According to r²SCAN shifted to the HSE06 gap, melilite-type Sr2CuSi2O7 has an onset of direct absorption at 1 per μm of 3.96 eV, a computed onset above band gap of 0.02 eV, an onset of direct absorption at 10 per μm of 3.96 eV, a direct absorption at 589 nm of 0.00 per μm and an efficiency of an ideal solar cell 0.5 μm thick by direct absorption of 0.0 %.
According to r²SCAN+rVV10 shifted to the HSE06 gap, triclinic C12H26N8O10Pt (P-1, triclinic) has an onset of direct absorption at 1 per μm of 4.31 eV, a computed onset above band gap of 0.11 eV, an onset of direct absorption at 10 per μm of 4.35 eV, a direct absorption at 589 nm of 0.00 per μm and an efficiency of an ideal solar cell 0.5 μm thick by direct absorption of 0.0 %.
According to r²SCAN shifted to the HSE06 gap, adamite (Zn2(AsO4)(OH)) has an onset of direct absorption at 1 per μm of 4.97 eV, a computed onset above band gap of 0.80 eV, an onset of direct absorption at 10 per μm of 5.85 eV, a direct absorption at 589 nm of 0.00 per μm and an efficiency of an ideal solar cell 0.5 μm thick by direct absorption of 0.0 %.
According to r²SCAN+U shifted to the HSE06 gap, Sr7CaMnTi7O24 (R3m) has an onset of direct absorption at 1 per μm of 3.72 eV, a computed onset above band gap of 0.44 eV, an onset of direct absorption at 10 per μm of 4.06 eV, a direct absorption at 589 nm of 0.00 per μm and an efficiency of an ideal solar cell 0.5 μm thick by direct absorption of 0.4 %.
At the r²SCAN+rVV10 shifted to the HSE06 gap level, C10H17N3O4 (P21) shows an onset of direct absorption at 1 per μm of 6.21 eV, a computed onset above band gap of 0.02 eV, an onset of direct absorption at 10 per μm of 6.30 eV, a direct absorption at 589 nm of 0.00 per μm and an efficiency of an ideal solar cell 0.5 μm thick by direct absorption of 0.0 %.
According to r²SCAN+rVV10 shifted to the HSE06 gap, orthorhombic C12H18F4O6 (P21212, orthorhombic) has an onset of direct absorption at 1 per μm of 7.08 eV, a computed onset above band gap of 0.04 eV, an onset of direct absorption at 10 per μm of 7.42 eV, a direct absorption at 589 nm of 0.00 per μm and an efficiency of an ideal solar cell 0.5 μm thick by direct absorption of 0.0 %.
According to r²SCAN shifted to the HSE06 gap, triclinic Sr3Te4O11 (P-1, triclinic) has an onset of direct absorption at 1 per μm of 4.44 eV, a computed onset above band gap of 0.06 eV, an onset of direct absorption at 10 per μm of 4.85 eV, a direct absorption at 589 nm of 0.00 per μm and an efficiency of an ideal solar cell 0.5 μm thick by direct absorption of 0.0 %.
According to r²SCAN shifted to the HSE06 gap, trigonal ZnMnS2 (P3m1, trigonal) has an onset of direct absorption at 1 per μm of 3.43 eV, a computed onset above band gap of 0.14 eV, an onset of direct absorption at 10 per μm of 3.77 eV, a direct absorption at 589 nm of 0.00 per μm and an efficiency of an ideal solar cell 0.5 μm thick by direct absorption of 1.6 %.
According to r²SCAN shifted to the HSE06 gap, orthorhombic Na2AgPbF8 (Cmmm, orthorhombic) has an onset of direct absorption at 1 per μm of 3.05 eV, a computed onset above band gap of 0.03 eV, an onset of direct absorption at 10 per μm of 3.05 eV, a direct absorption at 589 nm of 0.00 per μm and an efficiency of an ideal solar cell 0.5 μm thick by direct absorption of 1.2 %.
At the r²SCAN+rVV10 shifted to the HSE06 gap level, monoclinic S5I2O18 (C2/c, monoclinic) shows an onset of direct absorption at 1 per μm of 4.58 eV, a computed onset above band gap of 0.23 eV, an onset of direct absorption at 10 per μm of 4.97 eV, a direct absorption at 589 nm of 0.00 per μm and an efficiency of an ideal solar cell 0.5 μm thick by direct absorption of 0.0 %.
At the r²SCAN shifted to the HSE06 gap level, hexagonal Gd3MgAlS7 (P63, hexagonal) shows an onset of direct absorption at 1 per μm of 3.91 eV, a computed onset above band gap of 0.47 eV, an onset of direct absorption at 10 per μm of 4.20 eV, a direct absorption at 589 nm of 0.00 per μm and an efficiency of an ideal solar cell 0.5 μm thick by direct absorption of 0.1 %.
According to r²SCAN+U shifted to the HSE06 gap, monoclinic Li2UNbO6 (P21/c, monoclinic) has an onset of direct absorption at 1 per μm of 4.67 eV, a computed onset above band gap of 1.38 eV, an onset of direct absorption at 10 per μm of 4.98 eV, a direct absorption at 589 nm of 0.00 per μm and an efficiency of an ideal solar cell 0.5 μm thick by direct absorption of 0.3 %.
According to r²SCAN+rVV10 shifted to the HSE06 gap, orthorhombic RbLuHgS3 (Cmcm, orthorhombic) has an onset of direct absorption at 1 per μm of 3.04 eV, a computed onset above band gap of 0.09 eV, an onset of direct absorption at 10 per μm of 3.97 eV, a direct absorption at 589 nm of 0.00 per μm and an efficiency of an ideal solar cell 0.5 μm thick by direct absorption of 4.3 %.
At the r²SCAN+U shifted to the HSE06 gap level, NiSeO4·H2O (C2/c) shows an onset of direct absorption at 1 per μm of 5.51 eV, a computed onset above band gap of 0.43 eV, an onset of direct absorption at 10 per μm of 6.23 eV, a direct absorption at 589 nm of 0.00 per μm and an efficiency of an ideal solar cell 0.5 μm thick by direct absorption of 0.0 %.
According to r²SCAN shifted to the HSE06 gap, orthorhombic Pr3BiO7 (Cmcm, orthorhombic) (remark: 4f levels left out) has an onset of direct absorption at 1 per μm of 3.07 eV, a computed onset above band gap of 0.47 eV, an onset of direct absorption at 10 per μm of 3.64 eV, a direct absorption at 589 nm of 0.00 per μm and an efficiency of an ideal solar cell 0.5 μm thick by direct absorption of 4.1 %.
At the r²SCAN shifted to the HSE06 gap level, orthorhombic LaAl2AmO6 (Imm2, orthorhombic) shows an onset of direct absorption at 1 per μm of 3.11 eV, a computed onset above band gap of 0.46 eV, an onset of direct absorption at 10 per μm of 3.17 eV, a direct absorption at 589 nm of 0.00 per μm and an efficiency of an ideal solar cell 0.5 μm thick by direct absorption of 2.8 %.
According to r²SCAN+rVV10 shifted to the HSE06 gap, Pu(HPO3)2 (P-3m1) has an onset of direct absorption at 1 per μm of 4.05 eV, a computed onset above band gap of 0.58 eV, an onset of direct absorption at 10 per μm of 4.68 eV, a direct absorption at 589 nm of 0.00 per μm and an efficiency of an ideal solar cell 0.5 μm thick by direct absorption of 0.3 %.
According to r²SCAN shifted to the HSE06 gap, CaLaNS (R3m) has an onset of direct absorption at 1 per μm of 2.97 eV, a computed onset above band gap of 0.08 eV, an onset of direct absorption at 10 per μm of 3.44 eV, a direct absorption at 589 nm of 0.00 per μm and an efficiency of an ideal solar cell 0.5 μm thick by direct absorption of 4.7 %.
According to r²SCAN shifted to the HSE06 gap, orthorhombic In3O2F5 (Pnma, orthorhombic) has an onset of direct absorption at 1 per μm of 3.51 eV, a computed onset above band gap of 0.41 eV, an onset of direct absorption at 10 per μm of 4.89 eV, a direct absorption at 589 nm of 0.00 per μm and an efficiency of an ideal solar cell 0.5 μm thick by direct absorption of 1.1 %.
According to r²SCAN+rVV10 shifted to the HSE06 gap, monoclinic Pb3GeBr6Cl2 (C2/m, monoclinic) has an onset of direct absorption at 1 per μm of 3.04 eV, a computed onset above band gap of 0.18 eV, an onset of direct absorption at 10 per μm of 3.65 eV, a direct absorption at 589 nm of 0.00 per μm and an efficiency of an ideal solar cell 0.5 μm thick by direct absorption of 3.8 %.
According to r²SCAN shifted to the HSE06 gap, monoclinic Na3CeF7 (Cm, monoclinic) has an onset of direct absorption at 1 per μm of 5.13 eV, a computed onset above band gap of 0.01 eV, an onset of direct absorption at 10 per μm of 5.30 eV, a direct absorption at 589 nm of 0.00 per μm and an efficiency of an ideal solar cell 0.5 μm thick by direct absorption of 0.0 %.
According to r²SCAN shifted to the HSE06 gap, RbAl(SeO3)(SeO4) (R-3m) has an onset of direct absorption at 1 per μm of 5.93 eV, a computed onset above band gap of 1.14 eV, an onset of direct absorption at 10 per μm of 7.12 eV, a direct absorption at 589 nm of 0.00 per μm and an efficiency of an ideal solar cell 0.5 μm thick by direct absorption of 0.0 %.
According to r²SCAN shifted to the HSE06 gap, monoclinic Na5Zr2F13 (C2/m, monoclinic) has an onset of direct absorption at 1 per μm of 8.89 eV, a computed onset above band gap of 0.30 eV, an onset of direct absorption at 10 per μm of 9.20 eV, a direct absorption at 589 nm of 0.00 per μm and an efficiency of an ideal solar cell 0.5 μm thick by direct absorption of 0.0 %.
According to r²SCAN shifted to the HSE06 gap, orthorhombic strontium plutonate (SrPuO3) (Imma, orthorhombic) has an onset of direct absorption at 1 per μm of 3.42 eV, a computed onset above band gap of 0.33 eV, an onset of direct absorption at 10 per μm of 3.48 eV, a direct absorption at 589 nm of 0.00 per μm and an efficiency of an ideal solar cell 0.5 μm thick by direct absorption of 1.4 %.